First-principles data

Task: estimate the r²SCAN+rVV10 result for Rh2Sr2GeSi (space group P4mm).
Answer: minimum rhodium–silicon bond distance d_min 2.36 angstrom, minimum rhodium–germanium bond distance d_min 2.46 angstrom, minimum strontium–germanium bond distance d_min 3.20 angstrom and minimum strontium–silicon bond distance d_min 3.25 angstrom

Task: estimate the r²SCAN result for AlInCu6 (space group Pmm2).
Answer: nearest-neighbour Cu–Cu distance 2.52 angstrom, minimum copper–aluminum bond distance d_min 2.59 angstrom and minimum copper–indium bond distance d_min 2.67 angstrom

Q: What does r²SCAN give for GaV2Ta (space group P4/mmm)?
A: The minimum vanadium–gallium bond distance d_min is 2.70 angstrom and the minimum tantalum–vanadium bond distance d_min is 2.72 angstrom.

Task: estimate the r²SCAN+rVV10 result for Cu3CeRb2Te5 (space group C2/m).
Answer: minimum copper–tellurium bond distance d_min 2.58 angstrom, nearest-neighbour Cu–Cu distance 2.64 angstrom, nearest-neighbour Te–Te distance 2.93 angstrom, minimum cerium–tellurium bond distance d_min 3.16 angstrom and minimum rubidium–tellurium bond distance d_min 3.63 angstrom

Task: estimate the r²SCAN result for PdCaF5 (space group Immm).
Answer: minimum palladium–fluorine bond distance d_min 1.94 angstrom and minimum calcium–fluorine bond distance d_min 2.18 angstrom

Task: estimate the r²SCAN+rVV10 result for Sr2MnInTe5 (space group Cmc21).
Answer: minimum indium–tellurium bond distance d_min 2.73 angstrom, minimum manganese–tellurium bond distance d_min 2.77 angstrom and minimum strontium–tellurium bond distance d_min 3.23 angstrom

Q: What does r²SCAN give for Ho2SiO4S (space group Pbcm)?
A: The minimum silicon–oxygen bond distance d_min is 1.63 angstrom, the minimum holmium–oxygen bond distance d_min is 2.29 angstrom and the minimum holmium–sulfur bond distance d_min is 2.70 angstrom.

Q: What does r²SCAN+rVV10 give for Pb2GeCl6 (space group P2_1/c)?
A: The minimum germanium–chlorine bond distance d_min is 2.63 angstrom and the minimum lead–chlorine bond distance d_min is 2.80 angstrom.